Task: estimate the r2SCAN, harmonic result for Al2Mg3O12Si3 in Ia-3d.
Answer: upper edge divided by lower edge of the lowest-frequency gap in the r2SCAN phonon spectrum (set to 1 without a gap) 1.21, zero-point energy (ZPE) calculated with r2SCAN 90.0 meV/atom and vibrational contribution to the entropy at 298 K using the r²SCAN functional 268 J/(mol K)
When it is measured, the standard entropy is 254.48 J/(mol K) (pyrope, 298 K).

Q: What does r2SCAN+rVV10 give for AuSn2Te in R-3m?
A: The hull distance is 46 meV/atom, the cohesive energy is 3.48 eV/atom, the electronic DOS g(EF) is 0.42 per eV per atom, the γ_band is 3.96 mJ/(mol K²), the ρ_calc is 8.92 g/cm³ and the ΔHf (incl. SOC) is -0.162 eV/atom.